DFT results

triclinic C4H11N9O8 [No. 2] by HSE06 hybrid DFT => calculated min. direct gap 3.24 eV, calculated SOC-corrected band gap 3.19 eV
tetragonal La2Au4GaAl3 [No. 115] by r2SCAN meta-GGA => Ga 4s electron count per atom (filled states) 1.2, normalized first moment of the occupied Ga 4s projected density of states about EF -6.57 eV, Ga 4p electron count per atom (filled states) 2.3, normalized first moment of the occupied Ga 4p projected density of states about EF -3.10 eV, Al 3p electron count per atom (filled states) 2.3, normalized first moment of the occupied Al 3p projected density of states about EF -2.97 eV
Mg2Rh2PdZn5 [P4/mbm] by r2SCAN meta-GGA => EFG tensor eigenvalue Vzz for Pd 2.16 ×10²¹ V/m², EFG asymmetry (Pd) 0.00, magnitude of CQ(Pd) 34.5 MHz, maximum palladium nuclear quadrupole resonance (NQR) frequency 10.4 MHz
Mn2TiO6 [P-31m] by r²SCAN+U shifted to the HSE06 gap => refractive index at 589 nm (E ⊥ c) 2.88, RI at 589 nm (along c) 2.87
tetragonal CaZn [No. 123], on the lattice of EuZn by LDA+U => N(E) within ~0.4 eV of EF 0.691 states/eV per atom
tetragonal BaMg2AuGa [No. 107] by r2SCAN meta-GGA => Drude plasma energy ħΩ_p 3.99 eV, RMS Fermi velocity 4.66 ×10⁵ m/s, electrical resistivity times electron MFP 17.2 ×10⁻¹⁶ Ω m², lowest Drude plasma frequency 3.54 eV, ωp,max 4.76 eV, resistivity scaling figure of merit ρλ for the best axis 16.1 ×10⁻¹⁶ Ω m²
monoclinic Cu2SnS2 [No. 6] by r2SCAN meta-GGA => effective electron mass at 6° to the a direction 0.28 mₑ, conduction-band effective mass along b 0.31 mₑ, electron effective mass at 6° from c* 1.7 mₑ
orthorhombic BaSrMgAsP [No. 36] by r²SCAN+rVV10 shifted to the HSE06 gap => refractive index in the long-wavelength limit 2.78, high-frequency dielectric constant ε∞ 7.71, index of refraction at 589 nm 3.39, long-wavelength Δn 0.056, double refraction for 589 nm light 0.081, optical absorption edge at 1 μm⁻¹ (direct transitions only) 2.02 eV
TiRhAs [P-62m] by r2SCAN meta-GGA => ε2^inter(3 eV) 17, ε2^inter(5 eV) 7.9
Ba2CaZnO4 [Cmmm] by r2SCAN meta-GGA => relative permittivity εr (electronic contribution, averaged over directions) 4.218, n∞ (orientational average) 2.054
La2MgIr4Sn3 [P-4m2] by r2SCAN meta-GGA => elastic modulus c11 163 GPa, elastic modulus c12 104 GPa, elastic modulus c13 110 GPa, elastic modulus c33 180 GPa, elastic modulus c66 37.3 GPa
Sb4Se3S3 [P21/m] by HSE06 + spin-orbit coupling => undoped Seebeck coefficient at 900 K -544 μV/K
monoclinic LaPt2Si2 [No. 14] by r2SCAN meta-GGA => La 5d electron count per atom (filled states) 2.3, normalized first moment of the occupied La 5d projected density of states about EF -3.01 eV, La 4f electron count per atom (filled states) 0.2, normalized first moment of the occupied La 4f projected density of states about EF -2.37 eV, Pt 5d electron count per atom (filled states) 8.9, normalized first moment of the occupied Pt 5d projected density of states about EF -4.22 eV
K2NiF4-type K2FeF4 by HSE06 hybrid DFT => high-frequency dielectric constant ε∞ 2.04, refractive index (RI) 1.43, birefringence Δn 0.011, optical reflectivity at photon energies below Eg 0.031, high-frequency polarizability α∞ 6.90 Å³ per formula unit
monoclinic TiPt6Zn5 [No. 12] by r2SCAN meta-GGA => volume-normalized absorption cross section of a small nanosphere in water (400–700 nm) 13 μm²/μm³, volume-normalized absorption cross section of a small nanosphere in water (700–1350 nm) 4.7 μm²/μm³
tetragonal beryllium phosphide [No. 137] by r2SCAN meta-GGA => formation energy from the elements -0.33 eV/atom
orthorhombic InGa2NAs2 [No. 44] by DFT (PBEsol) (remark: without LO-TO splitting) => highest Γ-point phonon frequency 434 cm⁻¹
trigonal Ti2Ta2AlC3 [No. 156], C-site O (O_C) (site 4 of 6), 4.17% O by r²SCAN+SOC => N(E) within ~0.4 eV of EF 0.297 states/eV per atom
Cu3Ag [P4/mmm] by r2SCAN meta-GGA => ε2^inter(3 eV) 5.9, ε2^inter(5 eV) 5.6
orthorhombic La2WN4 [No. 70] by r2SCAN meta-GGA => centre of the most intense infrared absorption band 693 cm⁻¹, highest infrared intensity among the vibrational modes 2272 km/mol, combined IR intensity of all vibrational modes 9979 km/mol, highest polar LO phonon frequency 813 cm⁻¹
orthorhombic YAu [No. 63], (100) face, 9.2 Å film by DFT (PBEsol) => E_surf 1.24 J/m²
rhombohedral YZrP2 [No. 166] by HSE06 hybrid DFT (remark: without LO-TO splitting) => highest Γ-point phonon frequency 350 cm⁻¹
hexagonal Ti4ZnInO2 [No. 187] by r2SCAN meta-GGA => g(EF) 0.64 per eV per atom
orthorhombic Sn3TeSe2 [No. 62] by r²SCAN+rVV10 => formation energy from the elements -0.40 eV/atom
RuNi3Cu2 [P3m1], (11-20) surface, 6.3 Å film by r2SCAN meta-GGA => calculated band gap 0.00 eV
Hg2Mn3O8 [C2/m], at 600 K by r²SCAN+U => cubic anharmonicity of the forces at classical thermal amplitudes as a percentage of the harmonic term 20, percent of heat-carrying phonon scattering due to four-phonon processes 13, wave-like tunneling share of κL in percent 18
monoclinic CsMoBr6 [No. 15] by HSE06 hybrid DFT => calculated band gap 0.92 eV
monoclinic Na2CdUCl8 [No. 10] by r²SCAN+U => EFG tensor eigenvalue Vzz for Na 0.52 ×10²¹ V/m², EFG asymmetry (Na) 0.19, magnitude of CQ(Na) 1.32 MHz, maximum sodium nuclear quadrupole resonance (NQR) frequency 0.662 MHz, EFG tensor eigenvalue Vzz for Cd -16.9 ×10²¹ V/m², EFG asymmetry (Cd) 0.22
K2TlInSb2 [Cm] by HSE06 hybrid DFT => bulk modulus B0 19 GPa
rhombohedral MgSnBr6 [No. 148], -3% biaxial strain in the (0001) plane by HSE06 hybrid DFT => calculated lowest direct band-gap energy E_dir 2.366 eV, strain energy per atom 6.590 meV/atom, ⟨σ∥⟩ (tension positive) -1.300 GPa
orthorhombic TaPtTe5 [No. 63], 2D sheet, 2 layers by r²SCAN+D3(BJ) => calculated band gap 0.00 eV
tetragonal Hf9Ni11 [No. 87] by r2SCAN meta-GGA (remark: elastically unstable) => elastic modulus c16 -26.2 GPa